First-principles data

ThAu2P2 (space group P-3m1) by r2SCAN => static dielectric constant ε0 39
thallium silver bismuth telluride (Tl3Ag2BiTe4) (space group #12) by r2SCAN+rVV10 => static dielectric constant ε0 45
NaCl-type MgSe by PBEsol => static dielectric constant ε0 17
Si3N4 (space group I-43d), on the lattice of Ge3N4 by PBE => static dielectric constant ε0 11; vs experiment: unstrained Si3N4 (phase not stated): static permittivity 7 (microwave)